Computed values

Q: What does r2SCAN+rVV10 give for a-Si0.58Ca0.37Al0.05O0.737N0.579 (remark: a learned potential made the glass)?
A: The site-averaged Al Born charge is 2.55 e, the site-averaged Ca Born charge is 2.40 e, the site-averaged N Born charge is -2.27 e, the site-averaged O Born charge is -1.96 e and the site-averaged Si Born charge is 3.00 e.

Q: What does TM give for Os3Al (Fm-3m)?
A: The mean atomic volume is 14 A^3/atom.